{"compound": "MnCaGeO4", "space_group": "P2_1/c, monoclinic", "method": "r2SCAN+U", "magnetic moment [μB per atom]": 0.00}
{"compound": "Zn5Pd2Ti4", "space_group": "P2/m, monoclinic", "method": "r²SCAN", "shear modulus [GPa]": 38.1, "Young's modulus [GPa]": 103, "Poisson ratio": 0.36, "density [g/cm³]": 7.16, "hydrostatic bulk modulus [GPa]": 119, "universal anisotropy index": 4.0}